Computed values

- Li3Al2P3O12 [C2]: r²SCAN formation energy ΔEcp relative to the most competing phases 65 meV atom⁻¹, crystal binding energy relative to isolated atoms 5.49 eV per atom